Simulation summary

1. Ta-Ni-Ir compound Ta$_4$Ni$_4$Ir$_5$ (space group I4/m): r2SCAN Fermi-level DOS including spin-orbit effects 0.47 per eV per atom, atomization energy per atom with SOC 6.68 eV per atom
2. Ti$_2$FeNiIr$_2$In$_2$ (space group P$\bar{4}$m2): r2SCAN Fermi-level DOS including spin-orbit effects 0.51 per eV per atom
3. Y-Hf-Ir compound Y$_4$HfIr$_5$ (space group P4/mmm): r2SCAN Fermi-level DOS including spin-orbit effects 0.38 per eV per atom, atomization energy per atom with SOC 6.31 eV per atom
4. barium gallium zirconium telluride (Ba$_2$GaZrTe$_5$) (space group Cmc2$_1$): r2SCAN+rVV10 Fermi-level DOS including spin-orbit effects 0.32 per eV per atom
5. Ba6Rh2PtAg (space group R3): r2SCAN Fermi-level DOS including spin-orbit effects 0.71 per eV per atom
6. barium thorium uranium nitride (Ba$_3$Th$_2$UN$_6$) (space group C2/m): r2SCAN Fermi-level DOS including spin-orbit effects 0.22 per eV per atom
7. Ba2Zn4Sn3Bi (space group P-4m2): r2SCAN Fermi-level DOS including spin-orbit effects 0.19 per eV per atom
8. scandium platinum selenide (Sc$_6$PtSe$_2$) (space group P$\bar{6}$2m): r2SCAN Fermi-level DOS including spin-orbit effects 0.93 per eV per atom
9. Ta-W compound TaW (space group Cm): r2SCAN Fermi-level DOS including spin-orbit effects 0.67 per eV per atom, atomization energy per atom with SOC 7.65 eV per atom
10. SrPtAsO$_6$ (space group P312): r2SCAN Fermi-level DOS including spin-orbit effects 0.36 per eV per atom
11. La-Rh-Pt-Sn compound La$_3$Rh$_2$PtSn$_3$ (space group P$\bar{6}$2m): r2SCAN Fermi-level DOS including spin-orbit effects 0.52 per eV per atom
12. plutonium americium oxide (PuAm$_6$O$_{12}$) (space group R$\bar{3}$): r2SCAN Fermi-level DOS including spin-orbit effects 0.73 per eV per atom
13. Ba2Pd3SnSb4 (space group P-4m2): r2SCAN+rVV10 Fermi-level DOS including spin-orbit effects 0.33 per eV per atom
14. La-Sn-Bi compound La$_8$Sn$_5$Bi (space group I$\bar{4}$): r2SCAN Fermi-level DOS including spin-orbit effects 0.88 per eV per atom
15. Ca-Ni-Au-Al compound Ca$_2$NiAu$_3$Al$_4$ (space group P$\bar{4}$m2): r2SCAN Fermi-level DOS including spin-orbit effects 0.47 per eV per atom
16. nickel iridium oxide (NiIrO$_4$) (space group Cmmm): r2SCAN Fermi-level DOS including spin-orbit effects 0.14 per eV per atom, atomization energy per atom with SOC 4.70 eV per atom
17. Hf-Zr-Ti-In compound HfZrTiIn (space group P4/nmm): r2SCAN Fermi-level DOS including spin-orbit effects 0.97 per eV per atom
18. Y$_4$SiSb$_2$ (space group I$\bar{4}$2d): r2SCAN+rVV10 Fermi-level DOS including spin-orbit effects 0.54 per eV per atom
19. hafnium vanadium sulfide (HfVS$_4$) (space group C2/m): r2SCAN+rVV10 Fermi-level DOS including spin-orbit effects 0.26 per eV per atom, atomization energy per atom with SOC 5.26 eV per atom
20. barium gold indium germanide (Ba$_2$AuIn$_4$Ge$_3$) (space group P$\bar{4}$m2): r2SCAN Fermi-level DOS including spin-orbit effects 0.33 per eV per atom
21. sodium plutonium oxide (Na$_5$Pu$_3$O$_{12}$) (space group P$\bar{6}$2m): r2SCAN Fermi-level DOS including spin-orbit effects 0.26 per eV per atom
22. Ir-Al compound Ir$_2$Al$_5$ (space group Cccm): r2SCAN Fermi-level DOS including spin-orbit effects 0.23 per eV per atom, atomization energy per atom with SOC 5.13 eV per atom
23. Cu11Sb3 (space group Amm2): r2SCAN Fermi-level DOS including spin-orbit effects 0.21 per eV per atom
24. full-Heusler Ru$_2$MnSb: r2SCAN Fermi-level DOS including spin-orbit effects 0.41 per eV per atom
25. hafnium titanium aluminum nitride (HfTi$_2$AlN) (space group Cmcm): r2SCAN Fermi-level DOS including spin-orbit effects 0.46 per eV per atom, atomization energy per atom with SOC 5.82 eV per atom
26. Y-Pt-Ga compound Y$_2$Pt$_4$Ga$_3$ (space group Cmce): r2SCAN Fermi-level DOS including spin-orbit effects 0.44 per eV per atom
27. Ta-Nb-Cr-Fe compound TaNbCrFe (space group P4mm): r2SCAN Fermi-level DOS including spin-orbit effects 0.66 per eV per atom, atomization energy per atom with SOC 5.45 eV per atom
28. Cu-Bi compound Cu$_3$Bi (space group P$\bar{3}$m1): r2SCAN+rVV10 Fermi-level DOS including spin-orbit effects 0.40 per eV per atom
29. lanthanum gallium telluride (La$_2$GaTe) (space group P4/mmm): r2SCAN+rVV10 Fermi-level DOS including spin-orbit effects 0.75 per eV per atom
30. americium platinum boride (AmPt$_6$B$_2$) (space group P6/mmm): r2SCAN Fermi-level DOS including spin-orbit effects 0.67 per eV per atom
31. Y-Au-Ga compound Y$_3$Au$_2$Ga$_9$ (space group Immm): r2SCAN Fermi-level DOS including spin-orbit effects 0.28 per eV per atom
32. titanium tin phosphide (Ti$_5$Sn$_2$P$_2$) (space group Cmce): r2SCAN Fermi-level DOS including spin-orbit effects 0.37 per eV per atom